Simulation summary

r²SCAN predicts that La6RuGa2 (space group P-62m) has a rigidity modulus of 13.5 GPa, an E-modulus of 37.2 GPa, a Poisson ratio (ν) of 0.37, a density ρ of 6.80 g/cm^3, an inverse volume compressibility of 49.4 GPa and a universal anisotropy of 0.18. r²SCAN predicts that Sr2Cu4GeSb3 (space group P-4m2) has a rigidity modulus of 27.6 GPa, an E-modulus of 73.3 GPa, a Poisson ratio (ν) of 0.33, a density ρ of 6.75 g/cm^3 and an inverse volume compressibility of 70.3 GPa. r²SCAN+rVV10 gives Sc5Ga2Sb (space group I4/mcm) a rigidity modulus of 45 GPa and an E-modulus of 113 GPa. r²SCAN gives Ca2MgMoO6 (space group P21/c) a rigidity modulus of 85.5 GPa, an E-modulus of 215 GPa, a Poisson ratio (ν) of 0.26, a density ρ of 4.28 g/cm^3, an inverse volume compressibility of 149 GPa and a universal anisotropy of 0.07. r²SCAN predicts that Co7Zn (space group P-6m2) has a rigidity modulus of 86 GPa and an E-modulus of 227 GPa. r²SCAN predicts that Y3ScMg6 (space group P21/m) has a rigidity modulus of 25.6 GPa, an E-modulus of 64.3 GPa, a Poisson ratio (ν) of 0.26, a density ρ of 2.95 g/cm^3, an inverse volume compressibility of 43.9 GPa and a universal anisotropy of 3.0. r²SCAN+U+rVV10 predicts that MnFe6In4AlO18 (space group Amm2) has a rigidity modulus of 79 GPa and an E-modulus of 208 GPa. r²SCAN+rVV10 gives Y4SbTe3 (space group Pm-3m) a rigidity modulus of 33.3 GPa, an E-modulus of 86.1 GPa, a Poisson ratio (ν) of 0.29, a density ρ of 6.15 g/cm^3, an inverse volume compressibility of 68.7 GPa and a universal anisotropy of 3.3. r²SCAN+U gives MgTi2O4 (space group Imm2) a rigidity modulus of 73 GPa and an E-modulus of 182 GPa. r²SCAN predicts that SmSF (space group P4/nmm) has a rigidity modulus of 58.4 GPa, an E-modulus of 149 GPa, a Poisson ratio (ν) of 0.28, a density ρ of 6.47 g/cm^3, an inverse volume compressibility of 112 GPa and a universal anisotropy of 0.12. As measured, it has a density of 6.49 g/cm³ (tetragonal PbFCl type, X-ray density). r²SCAN gives CaTi2Ir3 (space group P4/mmm) a rigidity modulus of 76.5 GPa, an E-modulus of 197 GPa, a Poisson ratio (ν) of 0.29, a density ρ of 11.9 g/cm^3, an inverse volume compressibility of 154 GPa and a universal anisotropy of 0.18. r²SCAN predicts that Tb(HCO2)3 (space group R3m) has a rigidity modulus of 38.4 GPa, an E-modulus of 101 GPa, a Poisson ratio (ν) of 0.32, a density ρ of 3.96 g/cm^3, an inverse volume compressibility of 92.7 GPa and a universal anisotropy of 0.32. r²SCAN gives Bi5Cu2O12 (space group C2/m) a rigidity modulus of 47.2 GPa, an E-modulus of 127 GPa, a Poisson ratio (ν) of 0.34, a density ρ of 8.91 g/cm^3, an inverse volume compressibility of 134 GPa and a universal anisotropy of 0.51. r²SCAN+U predicts that Y24Cu7MoO48 (space group P1) has a rigidity modulus of 68 GPa and an E-modulus of 177 GPa. r²SCAN+rVV10 predicts that VP5O15 (space group P21/m) has a rigidity modulus of 15.7 GPa, an E-modulus of 39.5 GPa, a Poisson ratio (ν) of 0.26, a density ρ of 2.59 g/cm^3, an inverse volume compressibility of 23.4 GPa and a universal anisotropy of 4.1. r²SCAN+rVV10 predicts that MgCdSe2 (space group P-4m2) has a rigidity modulus of 15.6 GPa, an E-modulus of 42.7 GPa, a Poisson ratio (ν) of 0.36, a density ρ of 4.50 g/cm^3, an inverse volume compressibility of 52.2 GPa and a universal anisotropy of 1.3. r²SCAN predicts that Eu3Cu2Zn2P4 (space group P-3m1) has a rigidity modulus of 51.6 GPa, an E-modulus of 126 GPa, a Poisson ratio (ν) of 0.22, a density ρ of 6.48 g/cm^3, an inverse volume compressibility of 75.3 GPa and a universal anisotropy of 0.22. r²SCAN predicts that Ni7Sn3 (space group C2/m) has a rigidity modulus of 60.2 GPa, an E-modulus of 162 GPa, a Poisson ratio (ν) of 0.34, a density ρ of 9.67 g/cm^3, an inverse volume compressibility of 171 GPa and a universal anisotropy of 0.83. r²SCAN predicts that BaGe6N8 (space group Imm2) has a rigidity modulus of 79.1 GPa, an E-modulus of 197 GPa, a Poisson ratio (ν) of 0.25, a density ρ of 5.48 g/cm^3, an inverse volume compressibility of 130 GPa and a universal anisotropy of 0.33. r²SCAN predicts that Sc2TeS (space group R3m) has a rigidity modulus of 55 GPa and an E-modulus of 136 GPa. r²SCAN+U predicts that Tm2CuO4 (space group P21/c) has a rigidity modulus of 67 GPa and an E-modulus of 177 GPa. r²SCAN+rVV10 predicts that YMgZn17 (space group R3m) has a rigidity modulus of 49 GPa and an E-modulus of 124 GPa. r²SCAN predicts that Ti6PdAs2 (space group P-62m) has a rigidity modulus of 74.4 GPa, an E-modulus of 191 GPa, a Poisson ratio (ν) of 0.28, a density ρ of 6.18 g/cm^3, an inverse volume compressibility of 145 GPa and a universal anisotropy of 0.20. r²SCAN+D4 gives hexagonal Bi2Ge2Te5 (space group P-3m1) a rigidity modulus of 23 GPa and an E-modulus of 55 GPa.